First-principles data

formula & symmetry & functional & remark & volume of the unit cell [Å³] & number of formula units Z \\
\hline
Mn5Ir4 & I4/mmm, no. 139 & MACE-MPA-0 (machine-learned potential) & not the ground state & 230.2 & 2 \\